DFT (r2SCAN) gives LaAgPb$_{2}$ (space group P4/mmm, tetragonal) a net moment per formula unit of 0.00 μB.
DFT-LDA gives IrMoO$_{4}$ (space group Cmmm, orthorhombic) (remark: not the ground state) a net moment m per formula unit of 0.00 μB.
DFT (r2SCAN) predicts that Ba$_{2}$GeSe (space group Cmcm, orthorhombic) has a total spin moment per formula unit of 0.00 μB.
DFT (PBEsol) gives La$_{3}$AsTe$_{3}$ (space group P2$_{1}$3, cubic) a net moment per formula unit of 0.00 μB.